First-principles data

Calculations on the zirconium niobium carbide ZrNb3C4 (Cmmm, no. 65) with r²SCAN yield a volume-normalised absorption cross-section of a small spherical particle in water over 400–700 nm of 17 μm²/μm³ and a volume-normalised absorption cross-section of a small spherical particle in water over 700–1350 nm of 8.7 μm²/μm³.
Calculations on a sheet of magnesium gallium sulfide Mg2Ga2S5 (P-3m1, no. 164) (2 layers) with HSE06+D3 yield a theoretical energy band gap of 2.49 eV.
With r2SCAN+rVV10, we obtain for Ni2PTe2 (P63/mmc, no. 194) a Drude plasma energy ħΩ_p of 5.03 eV, a root-mean-square Fermi velocity of 6.17 ×10⁵ m/s, a resistivity–mean free path product (ρλ) of 12.6 ×10⁻¹⁶ Ω m², a ħω_p,min of 1.36 eV, an ωp,max of 6.09 eV and a figure of merit ρλ along the optimal transport axis of 8.68 ×10⁻¹⁶ Ω m².
With r²SCAN, we obtain for the lithium lead zirconium fluoride Li2PbZrF8 (I-4, no. 82) an average Li Bader charge of 0.92 e, an average Pb Bader charge of 1.64 e, an average Zr Bader charge of 2.90 e and an average F Bader charge of -0.80 e.